Computed values

1. EuBr₂·6H₂O (P321): r2SCAN+rVV10 density-of-states mass of conduction electrons 0.30 m_e, effective DOS Nc (T = 300 K) 4.2e+18 cm^-3, energy of the next same-spin conduction band above the lowest conduction band 2.01 eV, exchange splitting between the conduction band minima of the two spin channels 0.05 eV, mdh* 39 m_e, effective density of states for holes at T = 300 K 6.1e+21 cm^-3
2. RaGd₂PtO₅ (P4/mbm): r2SCAN density-of-states mass of conduction electrons 4.1 m_e, effective DOS Nc (T = 300 K) 2.1e+20 cm^-3, energy of the next same-spin conduction band above the lowest conduction band 0.08 eV, hole effective mass mp* 2.5 m_e, mdh* 4.5 m_e, effective density of states for holes at T = 300 K 2.4e+20 cm^-3